Simulation summary

## Pt$_3$Si in C2/m, C interstitial (C$_{i}$)
r2SCAN results
C–host binding energy for a single guest atom: -3.57 eV
change in cell volume induced by one extra carbon atom: 12.9 Å³
C-induced change in net cell magnetic moment (one atom added): 0.00 Bohr magnetons